DFT results

Task: estimate the HSE result for tetragonal Ti9FeAu17 [#107].
Answer: density of states within about 0.4 eV of the Fermi level 0.290 states/eV per atom

Task: estimate the r²SCAN result for trigonal Ti4Al2ON [#164].
Answer: quadrupole coupling size (O) 0.439 MHz, highest NQR line (O) 0.132 MHz, field gradient Vzz (N) 0.36 ×10²¹ V/m², field gradient's asymmetry (N) 0.00, quadrupole coupling size (N) 0.178 MHz and highest NQR line (N) 0.133 MHz

Task: estimate the r²SCAN+rVV10 result for Si0.65Y0.24Al0.11O1.825 glass (remark: a learned potential made the glass; this method failed its lab check; its conductivities tend to be low).
Answer: Allen-Feldman thermal conductivity (600 K) 0.960 W/(m K)

Q: What does HSE give for the trigonal Mn2TiS6(0001) surface [#164] (top layer S, then Ti, from the bulk band edges)?
A: The surface electron affinity is 5.6 eV.

Task: estimate the r²SCAN shifted to the HSE06 gap result for monoclinic RbNaRuO4 [#11].
Answer: refractive index at 589 nm (at 11° from b) 1.88, refractive index at 589 nm (at 9° from c) 1.90 and refractive index at 589 nm (nearly perpendicular to the bc plane) 1.98

Q: What does PET-MAD-S 1.6 (machine-learned potential) give for tetragonal HfNi2Si2 [#139] (under 20 GPa)?
A: The lowest optical phonon at the zone centre (negative if imaginary) is 175.9 cm⁻¹.

Task: estimate the r²SCAN+rVV10 result for Ba4In2Se2S5 [P4/mbm].
Answer: electron density of states mass 0.40 m_e, effective density of conduction states at 300 K 6.4e+18 per cm³, distance to the next conduction band 0.23 eV, hole mass 1.5 m_e, hole density of states mass 7.8 m_e and effective density of valence states at 300 K 5.5e+20 per cm³

Task: estimate the r²SCAN+U+rVV10 result for WCl3 [P1] (at 300 K).
Answer: lattice thermal conductivity within one 100 nm grain (a) 0.81 W/(m K), lattice thermal conductivity within one 100 nm grain (b) 0.66 W/(m K) and lattice thermal conductivity within one 100 nm grain (c) 0.68 W/(m K)

Task: estimate the GGA-PBEsol result for tetragonal LaSF [#129].
Answer: lowest optical phonon at the zone centre (negative if imaginary) 90.07 cm⁻¹, mean lattice thermal conductivity at 300 K 4.915 W/(m K), lattice thermal conductivity across the c axis at 300 K 5.064 W/(m K), lattice thermal conductivity along the c axis at 300 K 4.618 W/(m K) and mean lattice thermal conductivity at 300 K with a single isotope of each element 4.921 W/(m K)

Q: What does r²SCAN+U give for monoclinic NaLiNi(PO4)F [#14]?
A: The mean spins with what they induce (Ni) is 2 μB.

Task: estimate the r²SCAN result for the (211) surface of Mo2RuB2 [P4/mbm].
Answer: surface energy 2.6 J/m2

Task: estimate the r²SCAN result for orthorhombic SrHo2CuO5 [#62].
Answer: distance to the next valence band of its spin 0.00 eV